{"compound": "layered LiCrO2", "space_group": "R-3m", "system": "temperature: 300, grain: 20", "method": "Boltzmann equation in r2SCAN+U", "remark": "without scattering by spins", "r2SCAN+U BTE lattice thermal conductivity κ_lat at 300 K, averaged over x, y and z [W m-1 K-1]": 15.23, "lowest directional κ_L at 300 K (r2SCAN+U, phonon BTE) [W m-1 K-1]": 5.27, "lattice thermal conductivity anisotropy κ_max/κ_min at 300 K (r2SCAN+U, BTE)": 3.84, "r2SCAN+U direction-averaged lattice thermal conductivity κ_L for 20 nm grains at 300 K [W m-1 K-1]": 8.1}